Computed values

According to r2SCAN, hexagonal Sr2UN3Br in #194 has a net moment of 0.00 μB/formula unit.

At the r²SCAN+rVV10 level, orthorhombic Sc3InSe6 in #43 shows a net moment of 0.00 μB/formula unit.

At the r2SCAN level, monoclinic AlHfVO6 in #5 shows a net moment of 0.00 μB/formula unit.

According to r2SCAN, monoclinic TlRuO4 in #15 has a net moment of 0.00 μB/formula unit.

At the PBE level, monoclinic Mn2AlAs in #4 (remark: another spin order may be lower) shows a net moment of 3.92 μB/formula unit.

According to PBE, SbOF in Cmcm has a net moment of 0.00 μB/formula unit.

According to r²SCANh, cubic Zn26SnS27 in #216 has a net moment of 0.00 μB/formula unit.

According to r2SCAN, cubic TbB12 in #225 (remark: 4f moments left out) has a net moment of 0.00 μB/formula unit.

According to r²SCAN+rVV10, rhombohedral Ca2AsI in #166 has a net moment of 0.00 μB/formula unit.

At the r²SCAN+rVV10 level, orthorhombic La4AlN5 in #36 shows a net moment of 0.00 μB/formula unit.

According to MS-B86bl, rhombohedral PbCrF6 in #148 (remark: another spin order may be lower) has a net moment of 2.0 μB/formula unit.

At the r2SCAN level, MnVS4 in Cmmm (remark: doubtful; another spin order may be lower) shows a net moment of 2.20 μB/formula unit.

According to r2SCAN, cubic HfRuCoNi in #216 (remark: another spin order may be lower) has a net moment of 2.75 μB/formula unit.

According to HSE06, CaGd3Cd12 in P-6m2 (remark: another spin order may be lower) has a net moment of 22.65 μB/formula unit.

According to r2SCAN, NaTaN2 in I-42d has a net moment of 0.00 μB/formula unit.

At the r²SCAN+rVV10 level, tetragonal Sc4Bi2O in #139 shows a net moment of 0.00 μB/formula unit.

At the r2SCAN level, Ruddlesden-Popper K3Mn2F7 shows a net moment of 0.00 μB/formula unit.

According to r2SCAN, monoclinic Sc3MgO in #6 has a net moment of 0.28 μB/formula unit.

According to r²SCAN+rVV10, tetragonal HfTa2Te2 in #107 has a net moment of 0.00 μB/formula unit.

At the r²SCAN+rVV10 level, tetragonal CdAl2SnAs4 in #82 shows a net moment of 0.00 μB/formula unit.

At the r²SCAN+rVV10 level, orthorhombic Ba4NI4F in #50 shows a net moment of 0.00 μB/formula unit.

At the rev-vdW-DF2 level, PbS in P63/mmc shows a net moment of 0.00 μB/formula unit.

At the r2SCAN level, Pd2CuH2 in I4/mmm shows a net moment of 0.00 μB/formula unit.

At the r2SCAN level, tetragonal Ti2Pd2In in #127 shows a net moment of 0.00 μB/formula unit.